Calculated properties

## triclinic In7P6As (space group P1, No. 1), neutral arsenic-on-phosphorus antisite defect (As(P)) (site 1 of 6), 28-atom host supercell
DFT-PBEsol results
calculated largest spacing between adjacent energy levels near the Fermi level: 0.368 eV
calculated electronic gap between occupied and empty levels: 0.368 eV

## rhombohedral MgVN2 (space group R-3m, No. 166), alternating spin-up and spin-down (11-20) planes
DFT-PBEsol results
volume: 9.0 Å³/atom

## Pd(AsF6)2 (space group P-1)
r2SCAN+rVV10 results
electric field gradient V_zz at As: 2.91 ×10²¹ V/m²
As-site field-gradient asymmetry parameter: 0.24
absolute value of the nuclear quadrupole coupling constant of arsenic: 21.9 MHz
frequency of the uppermost As NQR line: 11.1 MHz

## orthorhombic ZnPt2In (space group Pmm2, No. 25), with the lattice vectors of MgPt2In
DFT-HSE06 results
D(E) averaged from about 0.2 eV below to about 0.2 eV above E_F: 0.246 states/eV per atom
mean Fermi velocity ⟨v_F⟩: 12.14 10⁵ m/s